Computed values

DFT-PBEsol run on tetragonal Sn3Ge2Pb (I-4m2, tetragonal) finished: unit cell volume (12 atoms) = 379.2 Å³, volume per atom = 31.60 Å³
DFT-r2SCAN run on tetragonal CuTaSi2 (P4/nmm, tetragonal) finished: unit cell volume = 111.0 Å³, number of atoms in the cell = 8